r²SCAN+rVV10 predicts that Rb2SrSn2Te4 [C2/m] has an effective mass of electrons of 0.27 m₀.
DFT-r2SCAN gives Tl2InH3F6 [C2/m] an effective mass of electrons of 0.58 m₀.
r²SCAN+rVV10 gives C18H17BrOTi [P-1] an effective mass of electrons of 14.00 m₀.
DFT-r2SCAN predicts that Ca3Cu3(AsO4)4 [C2] has an effective mass of electrons of 9.00 m₀.
SCAN gives Lu2ScNbO7 [Cm] (at the lattice parameters of Lu2AlNbO7) (remark: doubtful) an effective mass of electrons of 2.79 m₀.
DFT-r2SCAN gives ZrTiPt2Si2 [P-4m2] an effective mass of electrons of 0.55 m₀.
DFT-PBEsol predicts that SrLi6F8 [R-3] has an effective mass of electrons of 0.69 m₀.
DFT-r2SCAN predicts that NaLi3V4O12 [C2] has an effective mass of electrons of 11.00 m₀.
DFT-PBEsol predicts that SrPbN2 [I-42d] has an effective mass of electrons of 0.16 m₀.
DFT-r2SCAN predicts that Li3Ge2Cl7 [Cmc2_1] has an effective mass of electrons of 1.50 m₀.
DFT-r2SCAN predicts that Ga2Al3PAs4 [Imm2] has an effective mass of electrons of 0.18 m₀.
DFT-r2SCAN gives AmOS [Cmce] an effective mass of electrons of 19.00 m₀.
optB88-vdW predicts that VS2H [R3m] has an effective mass of electrons of 0.97 m₀.
DFT-r2SCAN predicts that Pb3Sn2S2Se3 [R3m] (remark: doubtful: the gap is so narrow that the bands may be inverted) has an effective mass of electrons of 0.11 m₀.
r²SCAN+U gives K5UO5 [C2/m] an effective mass of electrons of 0.94 m₀.
DFT-PBEsol predicts that SnHg4Se5 [I-4] has an effective mass of electrons of 0.54 m₀.
r²SCAN+U predicts that BiZnCoO5 [P2_1/c] has an effective mass of electrons of 0.47 m₀.
r²SCAN+rVV10 gives perovskite HoCrO3 an effective mass of electrons of 1.30 m₀.
r²SCAN+U+rVV10 gives Cs2PbMnCl6 [Fm-3m] an effective mass of electrons of 0.60 m₀.
DFT-r2SCAN predicts that wolframite-type MgMoO4 [P2/c] has an effective mass of electrons of 1.82 m₀.
DFT-r2SCAN predicts that NaNbTe2 [P-6m2] has an effective mass of electrons of 0.52 m₀.
r²SCAN+rVV10 gives C6H11Cd2Cl5N2O3 [P-1] an effective mass of electrons of 7.90 m₀.
DFT-r2SCAN predicts that SnSi(PO4)2 [C2/m] has an effective mass of electrons of 1.50 m₀.
DFT-PBEsol predicts that ScInS2 [R-3m] (remark: doubtful: the gap is so narrow that the bands may be inverted) has an effective mass of electrons of 0.95 m₀.
DFT-r2SCAN gives Pd2MoO6 [P4_2/mnm] an effective mass of electrons of 0.63 m₀.
DFT-r2SCAN gives SbO(AsO4) [C2/c] an effective mass of electrons of 0.45 m₀.
DFT-PBEsol gives Ba2HfPtO6 [Fm-3m] (remark: doubtful) an effective mass of electrons of 0.46 m₀.
r²SCAN+rVV10 predicts that TlIn3Br8 [C2/m] has an effective mass of electrons of 0.96 m₀.
DFT-r2SCAN predicts that La3CF5 [C2/c] has an effective mass of electrons of 3.60 m₀.
DFT-r2SCAN predicts that Na2MnGe2S6 [Cc] has an effective mass of electrons of 0.88 m₀.
DFT-r2SCAN gives TiSi2O6 [Pbca] an effective mass of electrons of 13.00 m₀.
HSE06 with spin-orbit coupling where it matters, over all directions gives Zn4SeS3 [I-42m] an effective mass of electrons of 0.19 m₀.